{"compound": "BiYO3", "space_group": "R-3, rhombohedral", "method": "rVV10", "cell volume V (hexagonal axes, Z = 6) [Å³]": 477.1, "volume per atom [Å³]": 15.90}
{"compound": "FeCoB2", "space_group": "Pmc21", "method": "MACE-MPA-0 (machine-learned potential)", "cell volume V [Å³]": 61.88, "number of formula units Z": 2}
{"compound": "Ge3Si", "space_group": "P21/m, monoclinic", "method": "r2SCAN", "cell volume V (16 atoms) [Å³]": 352.3}
{"compound": "Rb2RuClBr5", "space_group": "I4mm", "method": "HSE06", "cell volume V [Å³]": 596.3, "number of formula units Z": 2}
{"compound": "Hf4Ir4Co4Zn3In", "space_group": "P-43m, cubic", "method": "PBEsol", "cell volume V (Z = 1) [Å³]": 234.0}
{"compound": "AgPbF8", "space_group": "P2/m, monoclinic", "method": "r2SCAN", "cell volume V [Å³]": 142.8, "number of formula units Z": 1}
{"compound": "PdHgPb4", "space_group": "I422, tetragonal", "method": "r2SCAN", "cell volume V (Z = 2) [Å³]": 316.8}
{"compound": "Nb2TeSe3I4", "space_group": "P-1, triclinic", "method": "r²SCAN+rVV10", "cell volume V (Z = 2) [Å³]": 618.8}
{"compound": "HfRh4Cu2Si", "space_group": "P4/mmm, tetragonal", "method": "r2SCAN", "cell volume V [Å³]": 108.8, "number of atoms in the cell": 8}
{"compound": "LiMoC2", "space_group": "R-3m", "method": "PBEsol", "cell volume V (hexagonal axes, Z = 3) [Å³]": 123.5, "volume per atom [Å³]": 10.29}
{"compound": "HfZrO4", "space_group": "R-3m, rhombohedral", "method": "PBEsol", "cell volume V (hexagonal axes, 18 atoms) [Å³]": 192.4}
{"compound": "cubic perovskite KZnF3", "method": "PET-OMAD-S (machine-learned potential)", "cell volume V [Å³]": 66.62, "number of atoms in the cell": 5}
{"compound": "CeCd3P3", "space_group": "P63/mmc, hexagonal", "method": "r2SCAN", "cell volume V (Z = 2) [Å³]": 337.1}
{"compound": "SnGe2C3Si2", "space_group": "P1, triclinic", "method": "r2SCAN", "cell volume V [Å³]": 114.5, "number of atoms in the cell": 8, "volume per atom [Å³]": 14.31}
{"compound": "Cs3LiBr4", "space_group": "Pm-3m", "method": "AM05", "cell volume V [Å³]": 353.8, "number of atoms in the cell": 8}
{"compound": "In6Al2SbAs7", "space_group": "Amm2, orthorhombic", "method": "PBE", "cell volume V (32 atoms) [Å³]": 921.8}